1. Ba12SrO6(O2)7 in R-3: r²SCAN total spin moment 0.00 μB per formula unit
2. tetragonal YFe4Ga8 intermetallic in No. 139: r²SCAN total spin moment 0.00 μB per formula unit
3. monoclinic iron niobium telluride FeNbTe3 in No. 11: r2SCAN+rVV10 total spin moment 0.00 μB per formula unit
4. tetragonal EuRh2Be2 intermetallic in No. 139: r²SCAN total spin moment 0.00 μB per formula unit